When a film of NiAs-type RhTe(10-11) on wurtzite-kesterite Ag2ZnSiS4(010) is calculated with r²SCAN+rVV10 (remark: this method failed a lab check: work of separation), the work of separation is 1.21 J/m².
When a film of orthorhombic PdSe2(001) on hexagonal LaBr3(10-11) is calculated with r²SCAN+rVV10, the work of separation is 0.236 J/m², the shortest distance across is 3.27 Å and the interface dipole is -0.202 eV.
We ran r²SCAN+rVV10 on a film of tetragonal Mo3B2(201) on orthorhombic Ag2SeO4(011) (remark: this method failed a lab check: work of separation) and found that its work of separation is 2.54 J/m².
When a film of cubic NaCl(100) on tetragonal CuInS2(101), lattice match 2 is calculated with r²SCAN+rVV10, the work of separation is 0.226 J/m², the shortest distance across is 2.64 Å and the interface dipole is -0.466 eV.
When the Rh(111)/NiSi(210) interface is calculated with r²SCAN+rVV10 (remark: this method failed its lab check), the work of separation is 4.13 J/m², the work of adhesion (at most twice the metal's surface energy) is 4.13 J/m² and the contact angle is 57 degrees.
When a film of SiO2(100) (P41212) on triclinic HfZrO4(101) [baddeleyite (-101)] is calculated with r²SCAN+rVV10, the work of separation is 3.23 J/m², the shortest distance across is 1.63 Å and the interface dipole is 5.30 eV.
We ran r²SCAN+rVV10 on a film of B3 BeTe(110) on cubic GaAs(110) and found that its work of separation is 1.41 J/m², its shortest distance across is 2.22 Å and its interface dipole is -0.102 eV.
We ran r²SCAN+rVV10 on a film of hexagonal WC(10-10) on sillenite-type Bi12GeO20(110) (remark: this method failed a lab check: work of separation) and found that its work of separation is 0.394 J/m².
When the Bi(0001)/Ta2O5(110) interface is calculated with r²SCAN+rVV10 (remark: this method failed a lab check: a work of adhesion's change between two substrates), the work of separation is 0.42 J/m², the work of adhesion (at most twice the metal's surface energy) is 0.42 J/m² and the contact angle is 70 degrees.
When P63mc InN(10-10) on Fd-3m Ge(111) is calculated with r²SCAN+rVV10, the work of separation is 2.08 J/m², the shortest distance across is 1.95 Å and the interface dipole is -0.35 eV.
We ran r²SCAN+rVV10 on a film of hexagonal Nb2AlC(0001) on cubic TaIr3(111) and found that its work of separation is 5.70 J/m², its shortest distance across is 2.52 Å and its contact potential is -0.67 eV.
We ran r²SCAN+rVV10 on a film of C49 ZrSi2(010) on cubic ErAuSn(110) (remark: this method failed a lab check: work of separation) and found that its work of separation is 2.52 J/m².
When Pm-3m ScPt(110) on Ccce AuSn4(110) is calculated with r²SCAN+rVV10, the work of separation is 1.95 J/m², the shortest distance across is 2.69 Å and the contact potential is -0.63 eV.
We ran r²SCAN+rVV10 on a film of cubic YMg(110) on fcc Cu(111), lattice match 2 and found that its work of separation is 2.84 J/m², its shortest distance across is 2.51 Å and its contact potential is -1.18 eV.
We ran r²SCAN+rVV10 on P4/mcc NbTe4(100) on P63/mmc Cr2AlC(0001) and found that its work of separation is 2.37 J/m², its shortest distance across is 2.47 Å and its contact potential is 0.08 eV.
We ran r²SCAN+rVV10 on a film of rutile-type IrO2(100) on orthorhombic YCrO3(001) (remark: this method failed a lab check: work of separation) and found that its work of separation is 3.78 J/m².
When a film of rhombohedral RbPrSe2(10-14) on cubic ZnTe(110) is calculated with r²SCAN+rVV10, the work of separation is 0.420 J/m², the shortest distance across is 2.50 Å and the interface dipole is -1.15 eV.
When a film of CsCl-type TiRe(110) on orthorhombic HfSi2(001) is calculated with r²SCAN+rVV10, the work of separation is 4.14 J/m², the shortest distance across is 2.37 Å and the contact potential is 0.34 eV.
We ran r²SCAN+rVV10 on a film of antifluorite Na2Te(111) on rhombohedral CaGa2As2(11-20) and found that its work of separation is 0.57 J/m², its shortest distance across is 2.76 Å and its interface dipole is -1.52 eV.
When a film of CsCl-type YAg(110) on monoclinic As2Se3(010) is calculated with r²SCAN+rVV10 (remark: this method failed a lab check: work of separation), the work of separation is 3.00 J/m².
We ran r²SCAN+rVV10 on a film of β-Ta2N(10-10) on cubic Sr3SnO(100) and found that its work of separation is 2.82 J/m², its shortest distance across is 2.11 Å and its contact potential is 1.26 eV.
When a film of body-centered cubic K(111) on rhombohedral Sb(0001) is calculated with r²SCAN+rVV10, the work of separation is 0.652 J/m², the shortest distance across is 3.54 Å and the contact potential is -2.02 eV.
We ran r²SCAN+rVV10 on a film of hexagonal MoS2(0001) on orthorhombic RuAs2(001) and found that its work of separation is 0.740 J/m², its shortest distance across is 2.39 Å and its interface dipole is 0.237 eV.
We ran r²SCAN+rVV10 on a film of cubic NaCl(100) on hexagonal LaBr3(10-10) and found that its work of separation is 0.147 J/m², its shortest distance across is 2.97 Å and its interface dipole is -0.115 eV.
We ran r²SCAN+rVV10 on a film of orthorhombic Ba2ZnSb2(010) on orthorhombic SrGd2O4(001) and found that its work of separation is 0.80 J/m², its shortest distance across is 2.57 Å and its interface dipole is 0.34 eV.
When a film of fcc Co(100) on TiO2(112) (I41/amd) is calculated with r²SCAN+rVV10 (remark: this method failed a lab check: work of separation), the work of separation is 1.23 J/m².
When a film of body-centered cubic Li(110) on cubic Pd16S7(110) is calculated with r²SCAN+rVV10, the work of separation is 2.81 J/m², the shortest distance across is 2.18 Å and the contact potential is -2.19 eV.
When a film of cubic SrF2(110) on tetragonal HgCdTe2(100) [zincblende (110)] is calculated with r²SCAN+rVV10, the work of separation is 0.235 J/m², the shortest distance across is 2.22 Å and the interface dipole is -0.969 eV.
We ran r²SCAN+rVV10 on a film of rhombohedral TlBiS2(0001) on hexagonal WS2(0001) and found that its work of separation is 0.21 J/m², its shortest distance across is 3.32 Å and its interface dipole is -0.18 eV.
We ran r²SCAN+rVV10 on Fm-3m Cu(111) on R-3m PtCoO2(0001) and found that its work of separation is 5.00 J/m², its shortest distance across is 2.40 Å and its contact potential is -0.275 eV.
We ran r²SCAN+rVV10 on a film of cubic MgPd(110) on monoclinic Sc2Si2O7(110) (remark: this method failed a lab check: work of separation) and found that its work of separation is 0.833 J/m².
We ran r²SCAN+rVV10 on a film of face-centered cubic Al(111) on cubic ScPt3(111) and found that its work of separation is 4.30 J/m², its shortest distance across is 2.56 Å and its contact potential is -0.820 eV.